Task: estimate the r²SCAN+rVV10 with HSE06 band edges result for a Tm_Tb center in potassium terbium sulfide KTbS₂ (R-3m) (growth conditions most conducive to defect formation).
Answer: formation energy at the VBM for charge state +2 0.54 eV, formation energy at the VBM for charge state +1 0.04 eV and formation energy at the VBM for charge state 0 0.05 eV

Task: estimate the r²SCAN+U result for the Ce₂NCl₃ (0 1 0) surface (Ibam) (terminated by Cl over Ce).
Answer: atom-projected moment m of the Ce atoms closest to the surface 0.94 μ_B

Task: estimate the r²SCAN result for BaMg7Ag5 (Imm2).
Answer: unscreened Drude plasma energy 4.47 eV, lowest plasmon excitation energy 9.15 eV, negative of the ratio of the real to the imaginary part of the permittivity at 633 nm 2.2, solar absorptance of an opaque sample 19 %, VLT (10 nm film) 41 % and bandwidth of hyperbolic dispersion 0.00 eV

Q: What does r²SCAN+rVV10 give for the cesium yttrium zinc telluride CsYZnTe₃ (Cmcm)?
A: The shear elastic modulus is 14.7 GPa, the elastic modulus (E) is 36.3 GPa, the Poisson's ratio is 0.24, the density is 5.21 g/cm³, the K is 21.6 GPa and the universal elastic anisotropy (AU) is 1.2.
When it is measured, the density is 5.229 g/cm³ (orthorhombic, 153 K, X-ray density).

Q: What does r²SCAN give for the Cd₂FeSbO₆ (0001) surface (R3)?
A: The surface energy per unit area is 0.74 J m⁻².

Q: What does r²SCAN+rVV10 give for TlCaAsCl₆ (P312)?
A: The electron band mass is 1.30 m₀.

Q: What does r²SCAN give for L10 PdPt (P4/mmm)?
A: The ΔEf is -0.03 eV per atom.

Q: What does r²SCAN+rVV10 give for the titanium platinum antimonide TiPt₃Sb₅ (C2/m)?
A: The average volume per atom is 22.1 Å3/atom.

Task: estimate the LDA result for the barium calcium mercury arsenide BaCaHg₂As₂ (P-3m1).
Answer: density of states within about 0.2 eV of the Fermi energy 0.366 states/eV per atom

Task: estimate the r²SCAN result for nickel monosilicide in contact with H-terminated diamond(111).
Answer: specific interfacial energy 1.30 J m⁻²

Q: What does r²SCAN give for a V_Ba× center in intermetallic BaIr₄Sn₆ (I-42m) (Ba-rich chemical potentials)?
A: The unrelaxed defect formation energy is 3.05 eV and the total magnetic moment change ΔM is 0.0 μ_B.

Task: estimate the HSE06 result for holes in Sm2O2(CN2) (P-3m1).
Answer: peak thermoelectric power factor per relaxation time at 300 K 19 ×10¹⁰ W/(m K² s), peak thermoelectric power factor per relaxation time at 600 K 40 ×10¹⁰ W/(m K² s) and peak thermoelectric power factor per relaxation time at 900 K 54 ×10¹⁰ W/(m K² s)

Q: What does r²SCAN+U give for the (1 0 0) surface plane of MnCr₂O₄ (manganese chromite) (Fd-3m)?
A: The surface ionization potential is 4.89 eV.

Task: estimate the r²SCAN+rVV10 result for příbramite (copper antimony diselenide) (for T = 300 K).
Answer: median speed of heat-carrying phonons along the lowest-κ direction 1.3 km s⁻¹ and median lifetime of phonons carrying heat along the worst-conducting direction 35 ps

Q: What does r²SCAN give for the (0 1 0) surface plane of yttrium molybdenum oxide Y₂Mo₄O₁₅ (P2₁/c) (terminated by O over O, O, Mo, O and O)?
A: The shift of the outer O atoms toward the vacuum, relative to the slab midplane is 0.27 Å.

Task: estimate the r²SCAN result for Ca₇Si₃N₂ (P2/m).
Answer: imaginary part of the interband dielectric function at 0.5 eV 9.0, imaginary part of the interband dielectric function at 0.75 eV 5.6, imaginary part of the interband dielectric function at 1 eV 5.3, imaginary part of the interband dielectric function at 1.25 eV 3.6, imaginary part of the interband dielectric function at 1.5 eV 5.5 and imaginary part of the interband dielectric function at 2 eV 6.0